DFT results

## Sr₃LaBi₃ [P2₁3], temperature: 600, bands: hse06, carriers: electrons, doping: 19
AMSET without the carriers' screening of phonons (r2SCAN's bands fitted to HSE06's, with spin-orbit coupling) results
μn at 600 K from AMSET: 3 cm2/V·s
AMSET electron mobility along the second-best axis at 600 K: 3 cm2/V·s
ratio of POP to total scattering rate for electrons in the pristine crystal at T = 600 K: 95 %
Fröhlich scattering rate for electrons in the pristine material at 600 K: 216.3 per ps
electron drift mobility μ computed using AMSET at a carrier density of 10¹⁹ cm⁻³ and 600 K: 3 cm2/V·s
AMSET n-type conductivity at 600 K for n = 10¹⁹ cm⁻³: 5 S/cm

## thallium indium diselenide [R3̄m], temperature: 600, bands: hse06, carriers: electrons, doping: 19
AMSET without the carriers' screening of phonons (r2SCAN's bands fitted to HSE06's, with spin-orbit coupling) results
μn at 600 K from AMSET: 56 cm2/V·s
AMSET electron mobility along the second-best axis at 600 K: 47 cm2/V·s
ratio of POP to total scattering rate for electrons in the pristine crystal at T = 600 K: 98 %
Fröhlich scattering rate for electrons in the pristine material at 600 K: 144.9 per ps
electron drift mobility μ computed using AMSET at a carrier density of 10¹⁹ cm⁻³ and 600 K: 54 cm2/V·s
AMSET n-type conductivity at 600 K for n = 10¹⁹ cm⁻³: 88 S/cm